Calculated properties

| Crystal | Symmetry | Functional | Result |
|---|---|---|---|
| CsGaS₂-mC16 | - | r²SCAN+rVV10 | occupation n_5p per Cs atom 6.0; VBM-referenced center of mass of the occupied Cs 5p partial DOS -7.45 eV; occupation n_4s per Ga atom 0.9; VBM-referenced center of mass of the occupied Ga 4s partial DOS -6.81 eV; occupation n_4p per Ga atom 1.7; occupation n_3p per S atom 4.8 |
| Tl₂SnF₄ | P2₁/m, #11 | r2SCAN | occupation n_6s per Tl atom 1.8; VBM-referenced center of mass of the occupied Tl 6s partial DOS -3.33 eV; occupation n_6p per Tl atom 0.5; VBM-referenced center of mass of the occupied Tl 6p partial DOS -3.79 eV; occupation n_5s per Sn atom 1.6; VBM-referenced center of mass of the occupied Sn 5s partial DOS -3.96 eV |
| TlLaMgBr6 | P-31c | r²SCAN+rVV10 | occupation n_4p per Br atom 5.5; VBM-referenced center of mass of the occupied Br 4p partial DOS -1.79 eV |
| Ta3B2S | P63/mmc | r2SCAN | occupation n_5d per Ta atom 3.9; Ta 5d-band center vs. EF (occupied states) -4.11 eV; occupation n_2p per B atom 2.6; B 2p-band center vs. EF (occupied states) -3.88 eV; occupation n_3p per S atom 4.5; S 3p-band center vs. EF (occupied states) -6.30 eV |
| Y₂SiO₄(CO₃) | P1̄, #2 | r2SCAN | occupation n_4d per Y atom 1.1; VBM-referenced center of mass of the occupied Y 4d partial DOS -3.35 eV; occupation n_3p per Si atom 0.9; VBM-referenced center of mass of the occupied Si 3p partial DOS -4.10 eV; occupation n_2p per C atom 1.4; VBM-referenced center of mass of the occupied C 2p partial DOS -6.11 eV |
| Ca₂Ru₂O₇ | Ima2, #46 | r2SCAN | occupation n_4d per Ru atom 5.5; VBM-referenced center of mass of the occupied Ru 4d partial DOS -4.39 eV; occupation n_2p per O atom 5.0; VBM-referenced center of mass of the occupied O 2p partial DOS -3.13 eV |
| Hg2ZrS2 | P-3m1 | r²SCAN+rVV10 | occupation n_5d per Hg atom 10; VBM-referenced center of mass of the occupied Hg 5d partial DOS -5.39 eV; occupation n_4d per Zr atom 2.7; occupation n_3p per S atom 4.6; VBM-referenced center of mass of the occupied S 3p partial DOS -3.30 eV |
| C₅H₆O₄S₃ | C2/c, #15 | r²SCAN+rVV10 | occupation n_2p per C atom 2.3; VBM-referenced center of mass of the occupied C 2p partial DOS -6.14 eV; occupation n_1s per H atom 0.5; VBM-referenced center of mass of the occupied H 1s partial DOS -6.99 eV; occupation n_2p per O atom 4.6; VBM-referenced center of mass of the occupied O 2p partial DOS -5.04 eV |
| La₂CoPN | P2₁/m, #11 | r2SCAN | occupation n_5d per La atom 1.9; La 5d-band center vs. EF (occupied states) -2.57 eV; occupation n_4f per La atom 0.2; La 4f-band center vs. EF (occupied states) -2.04 eV; occupation n_3d per Co atom 7.8; Co 3d-band center vs. EF (occupied states) -1.97 eV |
| C₆H₁₈MgN₄O₁₂S₂ | P1̄, #2 | r²SCAN+rVV10 | occupation n_2p per N atom 3.4; VBM-referenced center of mass of the occupied N 2p partial DOS -4.46 eV; occupation n_1s per H atom 0.4; VBM-referenced center of mass of the occupied H 1s partial DOS -6.73 eV; occupation n_2p per C atom 2.8; VBM-referenced center of mass of the occupied C 2p partial DOS -4.35 eV |
| C₅H₄AgN₂O₆Re | P2₁/c, #14 | r²SCAN+rVV10 | occupation n_2p per O atom 4.7; VBM-referenced center of mass of the occupied O 2p partial DOS -4.13 eV; occupation n_2p per N atom 3.3; VBM-referenced center of mass of the occupied N 2p partial DOS -5.35 eV; occupation n_1s per H atom 0.5; VBM-referenced center of mass of the occupied H 1s partial DOS -7.03 eV |
| Ni₂PdGa₂ | P4/mbm, #127 | r2SCAN | occupation n_3d per Ni atom 8.9; Ni 3d-band center vs. EF (occupied states) -1.89 eV; occupation n_4d per Pd atom 9.3; Pd 4d-band center vs. EF (occupied states) -2.91 eV; occupation n_4s per Ga atom 1.1; Ga 4s-band center vs. EF (occupied states) -7.38 eV |